DFT results

Tl2CdSiSe4 (space group I-42m) | r2SCAN+rVV10 | me* (∥ ab) 0.58 m_0 | electron effective mass along c 0.28 m_0
K3NaO(NO2)2 (space group Immm) | r2SCAN meta-GGA | a-axis electron effective mass 4.7 m_0 | me*[010] 5.0 m_0 | electron effective mass along c 23 m_0
C7H8N2O4 (space group P-1) | r2SCAN+rVV10 | conduction-band effective mass 9° off the bc-plane normal 1.3 m_0 | electron effective mass at 7° from the b axis 2.9 m_0 | electron effective mass me* at 6° from the (001) normal 9.1 m_0
Pb2V3O9 (space group Cc) | r2SCAN+U | [101]-direction electron mass 1.3 m_0 | me*[010] 28 m_0
TmMgInBr6 (space group P-31c) | r2SCAN+rVV10 | me* (∥ ab) 0.89 m_0 | electron effective mass along c 1.3 m_0
MnCr2GeS6 (space group R3) | r2SCAN meta-GGA | me* (∥ ab) 0.98 m_0 | electron effective mass along c 1.3 m_0
C2H8Hg3NSb3Se8 (space group Aem2) | r2SCAN+rVV10 | electron effective mass along c 0.74 m_0 | me*[010] 0.99 m_0 | a-axis electron effective mass 1.1 m_0
Pb2OBrF (space group Cmme) | r2SCAN meta-GGA | a-axis electron effective mass 0.31 m_0 | electron effective mass along c 0.35 m_0 | me*[010] 0.46 m_0
C20H15N3O (space group P-1) | r2SCAN+rVV10 | conduction-band effective mass at 13° from the a axis 1.6 m_0 | electron effective mass at 7° from [1−1−1] 9.2 m_0
rosenhahnite (Ca3Si3O8(OH)2) | r2SCAN meta-GGA | electron effective mass at 3° from [101] 0.48 m_0 | electron effective mass at 12° from [110] 0.49 m_0 | electron effective mass at 18° from [1−10] 0.51 m_0
C16H13BF2O3 (space group P-1) | r2SCAN+rVV10 | a-axis electron effective mass 2.1 m_0 | electron effective mass at 14° from [1−1−1] 30 m_0
Cs2Co2Mo3O12 (space group P212121) | r2SCAN+U | me*[010] 13 m_0 | a-axis electron effective mass 20 m_0
Cs3TiOF5 (space group I4mm) | r2SCAN meta-GGA | me* (∥ ab) 10 m_0
K2MgP2S6 (space group P21/c) | r2SCAN+rVV10 | me*[010] 0.84 m_0 | a-axis electron effective mass 0.84 m_0 | effective electron mass along c* 2.2 m_0
Mn4CrO8 (space group C2/m) | r2SCAN+U | me*[010] 0.45 m_0 | electron effective mass along a direction 18° from [001] 1.6 m_0 | conduction-band effective mass 18° off the bc-plane normal 9.6 m_0
Fr2NaTiF6 (space group C2/m) | r2SCAN+U | me*[010] 36 m_0
Ba3In2WO9 (space group P-3m1) | r2SCAN meta-GGA | me* (∥ ab) 1.6 m_0
CsTiF5 (space group Immm) | r2SCAN meta-GGA | a-axis electron effective mass 1.8 m_0 | me*[010] 32 m_0
NaTbGeO4 (space group Pnma) | r2SCAN meta-GGA | a-axis electron effective mass 0.42 m_0 | electron effective mass along c 0.46 m_0 | me*[010] 0.47 m_0
Ga2(HPO3)3·4H2O (space group P21) | r2SCAN meta-GGA | me*[010] 0.81 m_0 | conduction-band effective mass at 4° from the a axis 0.95 m_0 | electron effective mass me* at 4° from the (001) normal 5.2 m_0
MnPo2O6 (space group P21/c) | r2SCAN+U | me*[010] 0.99 m_0 | conduction-band effective mass at 2° from the a axis 1.2 m_0 | electron effective mass me* at 2° from the (001) normal 1.4 m_0
BaCoNb2O8 (space group P-1) | r2SCAN+U | me*[010] 9.3 m_0
Ba2TiMoO6 (space group I4/mmm) | r2SCAN+U | me* (∥ ab) 0.40 m_0
stannous iodide (space group P63mc) | r2SCAN+rVV10 | me* (∥ ab) 0.27 m_0 | electron effective mass along c 1.6 m_0